## C16H4F6As2S2 (#2)
r2SCAN+D3(BJ) results
unit cell volume (Z = 1): 376.3 Å³
volume per atom: 12.54 Å³

## HfZrN2 (P4/mmm)
PET-OMat-S (machine-learned potential) results
unit-cell volume: 47.55 Å³
number of formula units Z: 1
volume per atom: 11.89 Å³

## SrCaTiO4 (#107)
MACE-MPA-0 (machine-learned potential) results
conventional cell volume (14 atoms): 187.1 Å³

## Al2InGaTe4 (I222)
PBEsol results
unit cell volume (16 atoms): 438.6 Å³
volume per atom: 27.41 Å³

## FeNi5Pt6 (#71)
r2SCAN results
unit cell volume: 318.0 Å³
number of atoms in the cell: 24

## HfTi3Si3Ge (#6)
PET-OMAD-S (machine-learned potential) results
conventional cell volume (8 atoms): 122.9 Å³
volume per atom: 15.36 Å³

## Sr2NiCuSb2 (P-6m2)
PBEsol results
unit cell volume: 149.4 Å³
number of atoms in the cell: 6

## anatase (titanium dioxide)
PBE+D3 results
unit cell volume: 137.3 Å³
number of formula units Z: 4

## PbSnTe2 (#123)
HSEsol results
volume of the unit cell: 129.1 Å³
number of formula units Z: 1
volume per atom: 32.28 Å³

## Sc6Ru5Co (#71)
r2SCAN results
unit cell volume (24 atoms): 385.7 Å³

## Sc3Zn2Ga (#164)
HSE06 results
unit cell volume (6 atoms): 112.7 Å³

## CaPbSe2 (#166)
r2SCAN results
cell volume (hexagonal axes, Z = 3): 336.8 Å³

## Ta3VRu (C2/m)
r2SCAN results
unit cell volume (Z = 4): 322.6 Å³

## NaMnSb (P4/nmm)
HSE06 results
unit cell volume: 163.0 Å³
number of atoms in the cell: 6
volume per atom: 27.17 Å³

## Tl2Zn2Mo3O12 (P213)
r2SCAN results
unit-cell volume: 1238 Å³
number of atoms in the cell: 76

## Ca2OsH6 (#225)
PET-MAD-S 1.6 (machine-learned potential) results
unit cell volume (36 atoms): 373.0 Å³

## PbHgSTe (#123)
r2SCAN+SOC results
unit cell volume: 111.2 Å³
number of atoms in the cell: 4

## Ge2BiGaTe5 (#156)
rev-vdW-DF2 results
cell volume V: 260.8 Å³
number of atoms in the cell: 9
volume per atom: 28.98 Å³

## La12Ni6Ag (#204)
r2SCAN results
cell volume V: 1045 Å³
number of atoms in the cell: 38

## Pd6AuGa2 (#69)
r2SCAN results
unit-cell volume: 541.4 Å³
number of atoms in the cell: 36

## alpha-bismuth trifluoride
PBEsol results
unit cell volume: 184.9 Å³
number of atoms in the cell: 16
volume per atom: 11.55 Å³

## WMoO6 (P21)
PET-OMat-S (machine-learned potential) results
volume of the unit cell: 227.1 Å³
number of atoms in the cell: 16

## Mo3WS8 (#44)
optB88-vdW results
volume of the unit cell (24 atoms): 444.1 Å³

## antifluorite rubidium telluride (#225)
CHGNet 0.3.0 (machine-learned potential) results
volume of the conventional unit cell: 637.0 Å³
number of atoms in the cell: 12
volume per atom: 53.09 Å³

## MgIn2TiO6 (#123)
MACE-MPA-0 (machine-learned potential) results
unit cell volume: 120.7 Å³
number of atoms in the cell: 10

## Sn3Ge6SeS5Te3 (#157)
PET-OMAD-S (machine-learned potential) results
unit cell volume (18 atoms): 421.4 Å³

## K2CrH5 (#123)
HISS results
remark: not the ground state
unit cell volume: 127.9 Å³
number of atoms in the cell: 8

## Ca2YH7 (#44)
r2SCAN results
cell volume V: 222.4 Å³
number of formula units Z: 2
volume per atom: 11.12 Å³

## Ta2Pt (#139)
EAM (force field) results
remark: doubtful: it relaxed to a cell whose proportions differ from the given one's by over 8%
volume of the conventional unit cell (Z = 2): 100.9 Å³

## La6Ga11TaO28 (C2)
r2SCAN+rVV10 results
unit cell volume: 1195 Å³
number of formula units Z: 2

## IrCoSi4 (#166)
PBE results
unit-cell volume (hexagonal axes): 255.5 Å³
number of formula units Z: 3

## BiSbS3 (#12)
PBE+D3(BJ) results
unit cell volume: 479.8 Å³
number of formula units Z: 4